Q: What does r2SCAN give for Pb2Bi [I4/mmm]?
A: The total magnetic moment per formula unit is 0.00 μ_B.

Q: What does r2SCAN+rVV10 give for Hf7ZrO16 [P1]?
A: The total magnetic moment per formula unit is 0.00 μ_B.

Q: What does r2SCAN give for Li3Cu2TaO6 [C2/c]?
A: The total magnetic moment per formula unit is 0.00 μ_B.

Q: What does r2SCAN give for LiCoV3O8 [C2/m] (remark: another spin order may be lower)?
A: The total magnetic moment per formula unit is 4.99 μ_B.

Task: estimate the MVS result for FeCoSn4 [I422] (remark: other calculations of this phase find no net moment).
Answer: total magnetic moment per formula unit 2.43 μ_B

Task: estimate the LDA result for UAu2B2C [I4/mmm].
Answer: total magnetic moment per formula unit 0.00 μ_B

Q: What does r2SCAN give for FeCo2Be [Fm-3m]?
A: The total magnetic moment per formula unit is 5.09 μ_B.

Task: estimate the r2SCAN+D3(BJ) result for SnHfV2S8 [P2/m] (remark: another spin order may be lower).
Answer: total magnetic moment per formula unit 2.02 μ_B